Simulation summary

We ran r2SCAN meta-GGA on Li2EuSiS4 (No. 121) and found that its net magnetic moment μ is 0.88 Bohr magnetons per atom.

We ran LDA+U on CsUF6 (No. 148) and found that its net magnetic moment μ is 0.12 Bohr magnetons per atom.

When (SF3)(BF4) (No. 146) is calculated with r2SCAN+rVV10, the net magnetic moment μ is 0.00 Bohr magnetons per atom.

When YCu4Al2 (No. 139) is calculated with r2SCAN meta-GGA, the net magnetic moment μ is 0.00 Bohr magnetons per atom.

We ran r2SCAN+rVV10 on UScPo3 (No. 63) and found that its net magnetic moment μ is 0.60 Bohr magnetons per atom.

When Ba8V7O22 (No. 12) is calculated with r2SCAN+U, the net magnetic moment μ is 0.19 Bohr magnetons per atom.

When VNbO4 (No. 13) is calculated with HSE06 hybrid DFT, the net magnetic moment μ is 0.33 Bohr magnetons per atom.

When Fe2NbGe (No. 225) is calculated with r2SCAN meta-GGA, the net magnetic moment μ is 0.00 Bohr magnetons per atom.

When A-site-ordered perovskite YCu3Mn4O12 is calculated with r2SCAN+U, the net magnetic moment μ is 0.50 Bohr magnetons per atom. When it is measured, the saturation moment per atom is 0.47 μB.

We ran r2SCAN meta-GGA on Sr2CuTaO6 (No. 225) and found that its net magnetic moment μ is 0.00 Bohr magnetons per atom.

We ran rVV10 on MnGa2S4 (No. 164) (remark: not the ground state) and found that its net magnetic moment μ is 0.70 Bohr magnetons per atom.

We ran r2SCAN meta-GGA on Fe6RhPd12 (No. 148) and found that its net magnetic moment μ is 1.29 Bohr magnetons per atom.